AlB₂N₂P (P3m1, no. 156) by LAK → volume 9.7 Å³ per atom
Al₂ScSbTe₆ (Pm, no. 6) by r2SCAN+D3 → volume 32.0 Å³ per atom